Calculated properties

| Compound | Space group | Method | Atomic volume [Å³ per atom] |
|---|---|---|---|
| PdRhSe₂I₂ | C2/m, monoclinic | rev-vdW-DF2 | 26.9 |